CdIn₂GeN₄ [Pnma]
functional: r²SCAN
magnetic moment: 0.00 μB per atom